First-principles data

With DFT-r2SCAN, we obtain for Sr4LaO(BO3)3 in #8 (remark: signs depend on the cell's orientation) a piezoelectric strain constant d31 of 1.6 pC/N, a piezoelectric strain constant d32 of 3.7 pC/N, a piezoelectric strain constant d33 of -3.4 pC/N and a piezoelectric strain constant d35 of -3.5 pC/N. Calculations on LaNiTeO6 in #5 with r2SCAN+U and HSE06 (remark: signs depend on the cell's orientation) yield a piezoelectric strain constant d14 of -10.4 pC/N, a piezoelectric strain constant d16 of -16.3 pC/N, a piezoelectric strain constant d21 of -5.4 pC/N, a piezoelectric strain constant d22 of 5.1 pC/N, a piezoelectric strain constant d23 of 2.1 pC/N and a piezoelectric strain constant d25 of 9.9 pC/N.